Simulation summary

crystal, space group, method, result
Fe₂CuAl₃, P4/mmm, DFT (r2SCAN), energy above hull 44 meV/atom; cohesive energy 4.21 eV/atom; states at Fermi level 0.61 per eV per atom; unenhanced Sommerfeld coefficient 8.64 mJ/(mol K²); density 5.74 g/cm³
BaSrCu₂Sb₂, P-3m1, r²SCAN+rVV10, energy above hull 0.0 meV/atom; cohesive energy 3.84 eV/atom; states at Fermi level 0.06 per eV per atom; unenhanced Sommerfeld coefficient 0.84 mJ/(mol K²); density 6.07 g/cm³; formation energy with spin-orbit coupling -0.834 eV/atom
YSc₅In₄, P4/mmm, DFT (r2SCAN), energy above hull 107 meV/atom; cohesive energy 3.81 eV/atom; states at Fermi level 0.59 per eV per atom; unenhanced Sommerfeld coefficient 14.0 mJ/(mol K²); density 5.43 g/cm³
La₄SnAsS₂, P2/m, r²SCAN+rVV10, energy above hull 55 meV/atom; cohesive energy 5.59 eV/atom; states at Fermi level 0.34 per eV per atom; unenhanced Sommerfeld coefficient 6.48 mJ/(mol K²); density 5.84 g/cm³; formation energy with spin-orbit coupling -1.890 eV/atom
Er₂Ni₁₂As₇, P-6, DFT (r2SCAN), energy above hull 0.0 meV/atom; states at Fermi level 0.52 per eV per atom; unenhanced Sommerfeld coefficient 25.6 mJ/(mol K²); density 9.20 g/cm³
Ca₄Pt₂Au, R-3m, DFT (r2SCAN), energy above hull 40 meV/atom; cohesive energy 4.16 eV/atom; states at Fermi level 0.39 per eV per atom; unenhanced Sommerfeld coefficient 6.37 mJ/(mol K²); density 7.22 g/cm³; formation energy with spin-orbit coupling -0.823 eV/atom
Ce₂Si₂IBr, P3m1, r²SCAN+rVV10, energy above hull 1 meV/atom; cohesive energy 4.84 eV/atom; states at Fermi level 0.42 per eV per atom; unenhanced Sommerfeld coefficient 5.88 mJ/(mol K²); density 5.38 g/cm³; formation energy with spin-orbit coupling -1.286 eV/atom
Sr3Pt8Ag, R3m, DFT (r2SCAN), energy above hull 0.0 meV/atom; cohesive energy 5.24 eV/atom; states at Fermi level 0.58 per eV per atom; unenhanced Sommerfeld coefficient 16.6 mJ/(mol K²); density 13.93 g/cm³; formation energy with spin-orbit coupling -0.728 eV/atom